Calculated properties

Crystal  Space group  Functional  Resistivity at 600 K by DMFT [μΩ cm]  Paramagnet's Seebeck coefficient at 600 K by DMFT [μV/K]
orthorhombic MnCoSi  Pnma  r²SCAN+DMFT at 600 K with a fixed double counting, paramagnetic, with an assumed rate for phonons  194  -14